Simulation summary

Crystal, Symmetry, Case, Theory, Remark, Result
CeMgZr3N6, P21/m, -, DFT (r2SCAN), -, modulus of rigidity (G) 112 GPa; Young's modulus E 285 GPa
orthorhombic manganese(II) selenite, #62, -, r2SCAN+U, -, E_above_hull 10 meV/atom; calculated density 4.87 g/cm³
tetragonal zirconium titanate, #119, "(1,1) superlattice", hybrid DFT (HSE06), -, average volume per atom 13 A^3/atom
CsCl-type YZn, -, -, DFT (r2SCAN), -, interband contribution to ε_2 at 0.5 eV 8.1; interband contribution to ε_2 at 0.75 eV 7.7; interband contribution to ε_2 at 1 eV 11; interband contribution to ε_2 at 1.25 eV 17; interband contribution to ε_2 at 1.5 eV 19; interband contribution to ε_2 at 2 eV 18
orthorhombic Si₄TaTiV₂, #25, -, hybrid DFT (HSE06), doubtful: it includes the strain energy of another functional's geometry, E_form -0.4 eV atom⁻¹
Co2O(PO4), C2/c, -, r2SCAN+U and HSE06, -, high-frequency relative permittivity 4.63; ε_0 − ε_∞ 10.7; refr. index 2.15; birefringence 0.412; sub-bandgap reflectance 0.133; α_el 11.3 Å³ per formula unit
LaAgGa2Al, I-4m2, -, PBEsol+D3, -, DOS near E_F (about ±0.2 eV) 0.241 states/eV per atom
monoclinic C₂Ti₂V, #12, -, DFT (r2SCAN), -, stiffness coefficient c44 95.3 GPa; stiffness coefficient c55 150 GPa; stiffness coefficient c66 131 GPa; stiffness coefficient c15 20.8 GPa; stiffness coefficient c25 9.0 GPa; stiffness coefficient c35 -1.5 GPa
tetragonal BaF₆Mg₂(100), #123, "terminated by BaF₂ over Mg₂F₄, from the bulk band edges", hybrid DFT (HSE06), -, surface IP 8.4 eV
rhombohedral La₈S₃SiTe₄, #166, -, r2SCAN+rVV10, -, "bare intraband plasma frequency ħω_p 2.73 eV; minimum principal-axis bare plasma energy ħω_p,min 1.98 eV; energy of the lowest plasmon mode 13.49 eV; total solar absorptance of an opaque surface 59 %; visible transmittance T_vis at a film thickness of 10 nm 64 %; hyperbolic window width 0.25 eV"
SiGe2, P-3m1, -, PET-MAD-S 1.6 (machine-learned potential), -, average volume per atom 22 A^3/atom
monoclinic Ge₄Ir₃Zr, #6, -, DFT (PBEsol), -, DOS near E_F (about ±0.4 eV) 0.480 states/eV per atom
trigonal As₂BaO₈Pt, #147, -, DFT (r2SCAN), -, magnitude of the As quadrupole coupling constant 45.9 MHz; highest-frequency As NQR line 22.9 MHz
orthorhombic AsGaGe, #31, -, r2SCAN+rVV10, -, calculated band-gap energy 0.7 eV
tetragonal BeGeSb₂, #122, -, hybrid DFT (HSE06), -, conduction-band effective mass 0.26 m_0
tetragonal CPb₂Sc₄, #139, -, DFT (PBEsol), -, lowest optical-branch frequency at the BZ center (negative for an imaginary mode) 70.43 cm^-1
hexagonal CsRbSe₂, #189, -, r2SCAN+rVV10, -, magnitude of the Rb quadrupole coupling constant 2.74 MHz; highest-frequency Rb NQR line 1.44 MHz
monoclinic magnesium tetraphosphide, #14, "N on the P site (NP), 4e site at (0.25, 0.21, 0.75), most favorable growth conditions for the defect", r2SCAN with HSE06 band edges, -, E_form (E_F at midgap) 1.28 eV
CaAu2F8, I422, holes, HSE06 + SOC, -, maximum S²σ/τ at 300 K 20 ×10¹⁰ W/(m K² s); maximum S²σ/τ at 600 K 30 ×10¹⁰ W/(m K² s); maximum S²σ/τ at 900 K 32 ×10¹⁰ W/(m K² s)
Mo3B2, Immm, -, DFT (r2SCAN), -, interband contribution to ε_2 at 0.5 eV 88; interband contribution to ε_2 at 0.75 eV 59; interband contribution to ε_2 at 1 eV 44; interband contribution to ε_2 at 1.25 eV 34; interband contribution to ε_2 at 1.5 eV 31; interband contribution to ε_2 at 2 eV 23
tetragonal Cu₂MgSi₂, #139, -, DFT (r2SCAN), -, "CIELAB lightness 74; CIELAB a* -6; b* (CIELAB color) 6; CIE 1976 a,b chroma 8"
orthorhombic F₂NiO₄, #29, -, r2SCAN+rVV10, -, "phonon cutoff frequency 1530 cm^-1; phonon band center 344 cm^-1; Debye temperature Θ_D based on the mean phonon frequency ⟨ω⟩ 661 K; largest phonon band gap 951 cm^-1; zero-point energy (ZPE) 64.1 meV/atom; constant-volume specific heat (Cv, 298 K) 0.875 kJ/(kg K)"
tetragonal CdPSb, #91, -, DFT (r2SCAN), -, average volume per atom 27 A^3/atom
monoclinic BiClO₂Zn, #11, -, r2SCAN+rVV10, -, E_above_hull 76 meV/atom; E_coh 3.74 eV atom⁻¹; calculated density 6.41 g/cm³; energy of formation including the spin-orbit interaction -1.408 eV atom⁻¹